Ca₁₀Se₃F₁₆ (space group No. 25) by r²SCAN → shear modulus G 34 GPa, Young's modulus E 88 GPa
Tb₂Au₂Sn (space group No. 127) by r²SCAN → shear modulus G 37.6 GPa, Young's modulus E 99.2 GPa, Poisson's ratio (μ) 0.32, calculated density 11.8 g cm⁻³, inverse volume compressibility 91.8 GPa, AU 0.24
Li₂PO₂N (space group No. 36) by r²SCAN → shear modulus G 63.8 GPa, Young's modulus E 156 GPa, Poisson's ratio (μ) 0.23, calculated density 2.65 g cm⁻³, inverse volume compressibility 94.2 GPa, AU 0.46
Zn₃B₇O₁₃F boracite by r²SCAN → shear modulus G 94.7 GPa, Young's modulus E 235 GPa, Poisson's ratio (μ) 0.24, calculated density 3.79 g cm⁻³, inverse volume compressibility 151 GPa, AU 0.11
MoPt9In2 (space group P4/mmm) by r²SCAN → shear modulus G 81.2 GPa, Young's modulus E 218 GPa, Poisson's ratio (μ) 0.34, calculated density 18.1 g cm⁻³, inverse volume compressibility 233 GPa, AU 0.27
Nb₃Mo(PO₄)₆ (space group No. 146) by r²SCAN+U → shear modulus G 40.2 GPa, Young's modulus E 99.2 GPa, Poisson's ratio (μ) 0.23, calculated density 3.22 g cm⁻³, inverse volume compressibility 59.9 GPa, AU 1.4
Sr₂La₂MgRuO₈ (space group No. 2) by r²SCAN → shear modulus G 73.3 GPa, Young's modulus E 186 GPa, Poisson's ratio (μ) 0.27, calculated density 6.11 g cm⁻³, inverse volume compressibility 131 GPa, AU 0.26
RbNa₂Fe₃(P₂O₇)₂Cl (space group No. 15) by r²SCAN+U → shear modulus G 37.0 GPa, Young's modulus E 92.9 GPa, Poisson's ratio (μ) 0.26, calculated density 3.49 g cm⁻³, inverse volume compressibility 61.0 GPa, AU 0.50
PtZn₂ (space group No. 63) by r²SCAN → shear modulus G 57.7 GPa, Young's modulus E 154 GPa, Poisson's ratio (μ) 0.34, calculated density 12.8 g cm⁻³, inverse volume compressibility 156 GPa, AU 0.85
Ca2AlGe2 (space group Ibam) by r²SCAN → shear modulus G 20 GPa, Young's modulus E 53 GPa
Y₂Ru₂Ga₂C (space group No. 12) by r²SCAN → shear modulus G 54.3 GPa, Young's modulus E 141 GPa, Poisson's ratio (μ) 0.29, calculated density 7.11 g cm⁻³, inverse volume compressibility 113 GPa, AU 0.73
Ni (space group Fm-3m) by PBEsol → shear modulus G 110 GPa, Young's modulus E 284 GPa; vs measured: shear modulus 79 GPa (soft-annealed), Young's modulus 210 GPa (approximate)
SrI₂ (space group No. 62) by r²SCAN → shear modulus G 8 GPa, Young's modulus E 21 GPa
Cu₆InAl₆ (space group No. 71) by r²SCAN → shear modulus G 37.4 GPa, Young's modulus E 101 GPa, Poisson's ratio (μ) 0.35, calculated density 5.90 g cm⁻³, inverse volume compressibility 114 GPa, AU 0.26
Hf₆Ga₂O (space group No. 225) by r²SCAN → shear modulus G 57 GPa, Young's modulus E 150 GPa
BaLaCuTe₂Se (space group No. 63) by r²SCAN+rVV10 → shear modulus G 25.4 GPa, Young's modulus E 64.0 GPa, Poisson's ratio (μ) 0.26, calculated density 6.08 g cm⁻³, inverse volume compressibility 44.1 GPa, AU 0.33
YCo (space group No. 221) by r²SCAN → shear modulus G 49 GPa, Young's modulus E 120 GPa
Y₂IrAgC (space group No. 123) by r²SCAN → shear modulus G 62.9 GPa, Young's modulus E 161 GPa, Poisson's ratio (μ) 0.28, calculated density 8.40 g cm⁻³, inverse volume compressibility 115 GPa, AU 1.8
Sc₂TiAgN (space group No. 123) by r²SCAN → shear modulus G 84.1 GPa, Young's modulus E 206 GPa, Poisson's ratio (μ) 0.23, calculated density 5.32 g cm⁻³, inverse volume compressibility 125 GPa, AU 0.04
Sr₁₄Sn₃As₁₂ (space group No. 146) by r²SCAN+rVV10 → shear modulus G 26.7 GPa, Young's modulus E 66.2 GPa, Poisson's ratio (μ) 0.24, calculated density 4.85 g cm⁻³, inverse volume compressibility 42.4 GPa, AU 0.14
Fe₃Co₅NiGaSi₂ (space group No. 31) by r²SCAN → shear modulus G 97 GPa, Young's modulus E 252 GPa
ZnCN₃H₆I₃ (space group No. 1) by r²SCAN+rVV10 → shear modulus G 4.8 GPa, Young's modulus E 12.9 GPa, Poisson's ratio (μ) 0.33, calculated density 3.38 g cm⁻³, inverse volume compressibility 11.9 GPa, AU 1.8
pyrochlore Tb₂Sn₂O₇ by r²SCAN → shear modulus G 103 GPa, Young's modulus E 262 GPa, Poisson's ratio (μ) 0.27, calculated density 7.84 g cm⁻³, inverse volume compressibility 189 GPa, AU 0.01
Ti₄CoBi₂ (space group No. 140) by r²SCAN → shear modulus G 55.1 GPa, Young's modulus E 136 GPa, Poisson's ratio (μ) 0.24, calculated density 8.18 g cm⁻³, inverse volume compressibility 85.9 GPa, AU 0.09